First-principles data

When Fe3Rh in P4/mmm is calculated with r2SCAN, the permittivity at 633 nm (ε1) is -0.41 and the permittivity at 633 nm (ε2) is 27. When ZnAgMg3 in Pmmn is calculated with r2SCAN, the permittivity at 633 nm (ε1) is -25 and the permittivity at 633 nm (ε2) is 19. We ran r2SCAN on Hf2Sc2N3 in C2/m and found that its permittivity at 633 nm (ε1) is 1.5 and its permittivity at 633 nm (ε2) is 17. When ZrYP2 in P4/mmm is calculated with r2SCAN, the permittivity at 633 nm (ε1) is 4.2 and the permittivity at 633 nm (ε2) is 7.7. When MgNbNiIr in F-43m is calculated with r2SCAN, the permittivity at 633 nm (ε1) is 5.6 and the permittivity at 633 nm (ε2) is 25. When Sc8CoGa3 in P63mc is calculated with r2SCAN, the permittivity at 633 nm (ε1) is 2.5 and the permittivity at 633 nm (ε2) is 21. We ran r2SCAN on La2Rh in Pnma and found that its permittivity at 633 nm (ε1) is 3.1 and its permittivity at 633 nm (ε2) is 21. When In3Zn11 in Immm is calculated with r2SCAN, the permittivity at 633 nm (ε1) is -38 and the permittivity at 633 nm (ε2) is 15. We ran r2SCAN on RhMg23Y6 in Fm-3m and found that its permittivity at 633 nm (ε1) is -13 and its permittivity at 633 nm (ε2) is 19. When 312 MAX phase SnTi3C2 is calculated with r2SCAN, the permittivity at 633 nm (ε1) is 5.4 and the permittivity at 633 nm (ε2) is 17. We ran r2SCAN on CuIrRh6 in P4/mmm and found that its permittivity at 633 nm (ε1) is -34 and its permittivity at 633 nm (ε2) is 33. When NiScBN in P4/nmm is calculated with r2SCAN, the permittivity at 633 nm (ε1) is 3.1 and the permittivity at 633 nm (ε2) is 7.4. When Y2Ni6Ga in C2/m is calculated with r2SCAN, the permittivity at 633 nm (ε1) is -4.1 and the permittivity at 633 nm (ε2) is 18. We ran r2SCAN on ruthenium tetraboride (RuB4) in Pmmn and found that its permittivity at 633 nm (ε1) is 19 and its permittivity at 633 nm (ε2) is 7.4. When Hf2TaInC2 in P63/mmc is calculated with r2SCAN, the permittivity at 633 nm (ε1) is 3.7 and the permittivity at 633 nm (ε2) is 23. We ran r2SCAN on Ir2RuCo2 in P-3m1 and found that its permittivity at 633 nm (ε1) is -21 and its permittivity at 633 nm (ε2) is 39. We ran r2SCAN+rVV10 on Pb4HgSe5 in I4/mmm and found that its permittivity at 633 nm (ε1) is 19 and its permittivity at 633 nm (ε2) is 20. When Pt2Mg4LaBa in Amm2 is calculated with r2SCAN, the permittivity at 633 nm (ε1) is -4.5 and the permittivity at 633 nm (ε2) is 19. We ran r2SCAN on Cu6Ni in R-3m and found that its permittivity at 633 nm (ε1) is -14 and its permittivity at 633 nm (ε2) is 14. When Zn4Cu4Ni in I4/mmm is calculated with r2SCAN, the permittivity at 633 nm (ε1) is -14 and the permittivity at 633 nm (ε2) is 13. When YLa2 in R-3m is calculated with r2SCAN, the permittivity at 633 nm (ε1) is -13 and the permittivity at 633 nm (ε2) is 23. We ran r2SCAN on CuZrGeP in P4/nmm and found that its permittivity at 633 nm (ε1) is 7.1 and its permittivity at 633 nm (ε2) is 20. When InNb5Ta4 in P4/mmm is calculated with r2SCAN, the permittivity at 633 nm (ε1) is -6.4 and the permittivity at 633 nm (ε2) is 19. We ran r2SCAN on NbTa8 in I4/mmm and found that its permittivity at 633 nm (ε1) is -4.3 and its permittivity at 633 nm (ε2) is 6.7.